Simulation summary

Calculations on Tm6AuSiN2 (space group R32, no. 155) with DFT-r2SCAN yield a volume of the unit cell (hexagonal axes, 30 atoms) of 588.9 Å³ and a volume per atom of 19.63 Å³.
Calculations on TmScNiSi2 (space group C2/m, no. 12) with DFT-PBE yield a volume of the conventional unit cell (Z = 4) of 344.4 Å³ and a volume per atom of 17.22 Å³.
Calculations on CuMn7O12 (space group P1) with DFT-r2SCAN yield a cell volume (20 atoms) of 197.6 Å³ and a volume per atom of 9.880 Å³.
With DFT-r2SCAN, we obtain for TaCrAl6 (space group P4/mmm, no. 123) (remark: doubtful) a unit cell volume (Z = 1) of 120.9 Å³.
With DFT-r2SCAN, we obtain for W2CuNi (space group P4/mmm, no. 123) a unit-cell volume (4 atoms) of 53.57 Å³.
Calculations on rutile magnesium fluoride (space group P4_2/mnm, no. 136) with PET-MAD-S 1.6 (machine-learned potential) yield a unit cell volume (Z = 2) of 64.80 Å³.
With r2SCAN+rVV10, we obtain for KNa2PuI6 (space group R3, no. 146) a unit cell volume (hexagonal axes, 30 atoms) of 1234 Å³.
With DFT-r2SCAN, we obtain for Na2LiPS4 (space group I-42m, no. 121) a unit cell volume (16 atoms) of 317.0 Å³.